Simulation summary

- KHg₂Br₄ in No. 1: r2SCAN+rVV10 average net Bader charge per K atom 0.86 e, average net Bader charge per Hg atom 0.56 e, average net Bader charge per Br atom -0.49 e
- AcCdPO in P4/nmm: DFT (r2SCAN) hull distance 0.0 meV/atom, atomisation energy per atom 4.70 eV per atom, mass per unit volume 7.54 g/cm^3, formation enthalpy with spin-orbit coupling -1.987 eV per atom
- Ru₂P₂SeS in No. 2, P-1 site ordering, fraction of unlike pairs = 36%: hybrid DFT (HSE06) E_f -0.70 eV per atom
- Sr₃AlHO₄ in No. 140, for T = 300 K: DFT (r2SCAN) phonon thermal conductivity in the a direction inside one 100 nm grain 1.8 W/m-K, lattice thermal conductivity κ_L of an individual 100 nm crystallite along the b axis 1.8 W/m-K, c-axis lattice thermal conductivity of a single 100 nm grain 1.9 W/m-K
- Zr2MnZn in P4/mmm: DFT (r2SCAN) bulk modulus K 93 GPa
- H as an interstitial at the interface of CoSi2(001) on Si(001), with half a plane of Co, 1.69×10¹⁴ per cm²: DFT (r2SCAN) (remark: the contact is strongly strained; an idealized interface; this method failed its lab check) ΔE_seg (bulk Si → interface) -1.90 eV, bulk-to-interface segregation energy ΔE_seg (CoSi₂ bulk reference) -1.01 eV, partition energy in CoSi₂ relative to Si -0.89 eV
- La₅O₄(TeO₃)₂Cl₃ in No. 12: r2SCAN with spin–orbit coupling SOC-corrected r2SCAN band gap 3.92 eV
- TaRh₆In₅ in No. 65: DFT (r2SCAN) Ta 5d electron count per atom (filled states) 3.6, barycentre of the filled part of the Ta 5d band referenced to the Fermi energy -3.66 eV, Rh 4d electron count per atom (filled states) 8.4, barycentre of the filled part of the Rh 4d band referenced to the Fermi energy -2.78 eV, In 5s electron count per atom (filled states) 1.0, barycentre of the filled part of the In 5s band referenced to the Fermi energy -7.10 eV
- amorphous Si0.6Hf0.4O2 on SiGe: DFT (r2SCAN) (remark: a learned potential made the glass; this method failed its lab check) dielectric film density 4.301 g/cm^3, ε_∞ of the gate dielectric 2.578
- Ta₃W₂ in No. 166: PET-OMAD-S (machine-learned potential) atomic volume 16.8 Å3/atom
- Ba₂Pt₄CuSb₃ in No. 115: DFT (r2SCAN) E_f -0.80 eV per atom
- K₂TiF₅ in No. 62: r2SCAN+U atomic volume 15.2 Å3/atom
- LuBiO₃ in No. 62, negative charge carriers (e⁻): r2SCAN with spin–orbit coupling thermopower at 900 K for a doping level of 1e+18 cm⁻³ -774 uV/K, thermopower at 900 K for a doping level of 1e+19 cm⁻³ -576 uV/K, thermopower at 900 K for a doping level of 1e+20 cm⁻³ -378 uV/K, thermopower at 900 K for a doping level of 1e+21 cm⁻³ -183 uV/K
- Sc3Ni2Ga3 in P-62m: DFT (r2SCAN) Ga 4p electron count per atom (filled states) 2.4, barycentre of the filled part of the Ga 4p band referenced to the Fermi energy -2.68 eV
- Ti₆NiS₂ in No. 189: DFT (r2SCAN) CIELAB lightness L* 80, CIELAB red-green coordinate a* 1, b* coordinate in CIELAB colour space 5, CIELAB chroma C* 5
- tetragonal barium molybdate, +0.8% axial strain in the [100] direction: SOGGA11 one-third of the trace of the high-frequency dielectric tensor 3.283, long-wavelength index of refraction (isotropic average) 1.812
- Ca2RuH6 in Fm-3m, on the lattice of Sr2RuH6: optB88-vdW calculated electronic band gap 2.27 eV
- Ti₅MoRh₄ in No. 123: DFT (r2SCAN) atomic volume 14.9 Å3/atom
- beta-zirconium nitride iodide: r2SCAN and r2SCAN+rVV10 low-frequency dielectric constant 12.1
- MgScGaO₄ in No. 74, O vacancy (V_O), Wyckoff site 8h, x = 0, y = 0.01, z = 0.25: hybrid DFT (HSE06) (remark: further charges may be stable) (+2/0) defect level above the top of the valence band 3.03 eV, (+2/0) defect level below the bottom of the conduction band 1.75 eV
- silicon disulfide in No. 14, substitutional P on the Si site (P_Si): r2SCAN+rVV10 with HSE06 band edges no. of unpaired e⁻ (charge +1) 0.00, no. of unpaired e⁻ (charge 0) 1, no. of unpaired e⁻ (charge -1) 0.00
- Mg₁₄ZrSn in No. 187: DFT (r2SCAN) interband part of Im ε(ω) at a photon energy of 3 eV 8.5, interband part of Im ε(ω) at a photon energy of 5 eV 1.4
- MnRu2Sb in Fm-3m, Co substituting for Mn, 1 in 8: hybrid DFT (HSE06) energy of substitution 0.39 eV
- PbS2 in I4/mcm: r2SCAN with spin–orbit coupling (remark: The undoped crystal's own electrons and holes change the coefficient by 10 μV/K or more up to 10¹⁸ per cm³ at 300 K, up to 10¹⁹ at 600 K and up to 10¹⁹ at 900 K, and the second set's often at heavier doping and lower temperature too. Those values, of which some even have their sign reversed, hang on the gap, and on giving electrons and holes the same relaxation time. r2SCAN usually makes a gap too narrow. HSE06 gives these bands a gap of 0.25 eV) intrinsic Seebeck coefficient along the a axis at 300 K -76 uV/K, intrinsic Seebeck coefficient along the a axis at 600 K -72 uV/K, intrinsic Seebeck coefficient along the a axis at 900 K -58 uV/K, undoped c-axis Seebeck coefficient at 300 K -4 uV/K, undoped c-axis Seebeck coefficient at 600 K -7 uV/K, undoped c-axis Seebeck coefficient at 900 K -21 uV/K